DFT results

formula  symmetry  theory  heat capacity at constant volume (50 K) [J/(mol K)]  heat capacity at constant volume (100 K) [J/(mol K)]  heat capacity at constant volume (200 K) [J/(mol K)]  heat capacity at constant volume (298 K) [J/(mol K)]  heat capacity at constant volume (600 K) [J/(mol K)]  heat capacity at constant volume (1000 K) [J/(mol K)]
Sr2YCu2GaO7  Ima2  r2SCAN meta-GGA  48  129  224  266  307  317